| Compound | Symmetry | Method | Bulk modulus [GPa] |
|---|---|---|---|
| tetragonal Hf2ZrNi4Bi2Sb2 | #121 | DFT-r2SCAN | 113 |
| tetragonal Sr2MgZn4Si3 | #115 | DFT-r2SCAN | 65 |
| Ba3TmRu2O9 | P63/mmc | DFT-r2SCAN | 135 |
| cubic Sc2CoZn | #225 | DFT-r2SCAN | 88 |
| rhombohedral BaMg4Ag2 | #166 | DFT-r2SCAN | 36 |
| monoclinic Sr2Ir3O8 | #12 | DFT-r2SCAN | 129 |
| orthorhombic Fe2Co3Si | #65 | DFT-r2SCAN | 209 |
| orthorhombic SrRhGa4 | #51 | DFT-r2SCAN | 68 |
| hexagonal PtTi4N3 | #194 | DFT-r2SCAN | 258 |
| rhombohedral CaCuZnAl | #160 | DFT-PBEsol | 57 |
| orthorhombic ordered HfSe1.5S0.5 | #31 | r2SCAN+rVV10 | 35 |
| ZrNbTe8 | P4/mcc | r2SCAN+rVV10 | 38 |